Calculated properties

Ga4Al4As6BiSb in Pm by r²SCAN → cell volume V 395.3 Å³, number of atoms in the cell 16